First-principles data

r²SCAN gives AlAu3 (Pmmn) a net moment of 0.00 μB per formula unit.
r²SCAN predicts that TlSCN (Pbcm) has a total magnetic moment per formula unit of 0.00 μB.
HSEsol gives Tl2SnCl6 (Fm-3m) a total spin moment of 0.00 μB per formula unit.
r²SCAN predicts that TaCaN2 (R-3m) has a magnetic moment of 0.00 μB/formula unit.
rev-vdW-DF2 gives LiGeP (P3m1) a net magnetic moment of 0.00 μB/formula unit.
r2SCAN+rVV10 predicts that InAc (Pm-3m) has a total magnetic moment of 0.00 μB per formula unit.
r²SCAN gives Ni2SrNaN2 (P4/mmm) a total spin moment of 0.00 μB/formula unit.
r2SCAN+rVV10 gives Os3Ge3As4 (Im-3m) a magnetic moment per formula unit of 0.00 μB.